Calculated properties

r²SCAN run on MgNi₃Be₂ (No. 191) finished: unit-cell volume = 67.44 Å³, number of atoms in the cell = 6
MACE-MPA-0 (machine-learned potential) run on AgNa₂AsS₄ (No. 31) finished: unit-cell volume = 414.5 Å³, number of atoms in the cell = 16